According to r²SCAN, Y4Ga2Te (I-42d) has an energy above the convex hull of 58 meV atom⁻¹, a crystal binding energy relative to isolated atoms of 4.37 eV atom⁻¹, a N(EF) of 0.18 per eV per atom, a bare Sommerfeld coefficient of 2.94 mJ/(mol K²), a calculated density of 5.61 g/cc and a spin-orbit-corrected formation energy per atom of -0.876 eV atom⁻¹. According to r2SCAN+rVV10, chromium disulfide (CrS2) (R3m) has a phonon entropy at 50 K of 3.0 J/(mol K), a phonon entropy at 100 K of 13.2 J/(mol K), a phonon entropy at 200 K of 40.5 J/(mol K), a phonon entropy at 298 K of 63.6 J/(mol K), a phonon entropy at 600 K of 111.3 J/(mol K) and a phonon entropy at 1000 K of 148.5 J/(mol K). According to r²SCAN, Y3Co4Ge4 (Immm) has an energy above the convex hull of 27 meV atom⁻¹, a crystal binding energy relative to isolated atoms of 4.84 eV atom⁻¹, a N(EF) of 0.28 per eV per atom, a bare Sommerfeld coefficient of 7.4 mJ/(mol K²) and a calculated density of 7.00 g/cc. According to PBEsol+DMFT, Ta2Cr3Co (R-3m) has a γel of 29.358 mJ/(mol K²). At the r²SCAN level, MnP-type PdSn shows a heat capacity at 50 K and constant volume of 21.0 J/(mol K), a heat capacity at 100 K and constant volume of 38.2 J/(mol K), a heat capacity at 200 K and constant volume of 46.4 J/(mol K), a heat capacity at 298 K and constant volume of 48.2 J/(mol K), a heat capacity at 600 K and constant volume of 49.4 J/(mol K) and a heat capacity at 1000 K and constant volume of 49.8 J/(mol K). At the r²SCAN level, BaMg2In4Ga (R-3m) shows an energy above the convex hull of 144 meV atom⁻¹, a crystal binding energy relative to isolated atoms of 2.47 eV atom⁻¹, a N(EF) of 0.44 per eV per atom, a bare Sommerfeld coefficient of 8.24 mJ/(mol K²) and a calculated density of 5.40 g/cc. According to r²SCAN, Mg2TiGeO6 (R3) has a direction-averaged CLTE at 300 K of 7.338 ×10⁻⁶ K⁻¹, a mean Gruneisen parameter ⟨γ⟩ (300 K) of 1.355, a constant-pressure heat capacity (Cp) at 300 K of 180.7 J/(mol K) and an entropy at 298.15 K of 141.9 J/(mol K). According to r2SCAN+rVV10, LiIrCl6 (C2) has an energy above the convex hull of 10 meV atom⁻¹, a crystal binding energy relative to isolated atoms of 3.10 eV atom⁻¹, a N(EF) of 0.44 per eV per atom, a bare Sommerfeld coefficient of 8.24 mJ/(mol K²), a calculated density of 3.87 g/cc and a spin-orbit-corrected formation energy per atom of -0.986 eV atom⁻¹. According to PBEsol+DMFT, W2TiSe4Te2 (P3m1) (on the lattice of W2CrSe4Te2) has a γel of 14.751 mJ/(mol K²). According to r2SCAN+rVV10, Ni2VSe4 (P-42m) has an energy above the convex hull of 105 meV atom⁻¹, a crystal binding energy relative to isolated atoms of 4.15 eV atom⁻¹, a N(EF) of 0.12 per eV per atom, a bare Sommerfeld coefficient of 1.96 mJ/(mol K²) and a calculated density of 5.14 g/cc. According to r²SCAN, Y2Ni2Al (C2/c) has an energy above the convex hull of 0.0 meV atom⁻¹, a crystal binding energy relative to isolated atoms of 4.75 eV atom⁻¹, a N(EF) of 0.76 per eV per atom, a bare Sommerfeld coefficient of 9.00 mJ/(mol K²) and a calculated density of 5.72 g/cc. According to r²SCAN, La2IrAl3 (P63/mmc) has an energy above the convex hull of 20 meV atom⁻¹, a crystal binding energy relative to isolated atoms of 5.01 eV atom⁻¹, a N(EF) of 0.58 per eV per atom, a bare Sommerfeld coefficient of 8.16 mJ/(mol K²), a calculated density of 7.19 g/cc and a spin-orbit-corrected formation energy per atom of -0.717 eV atom⁻¹.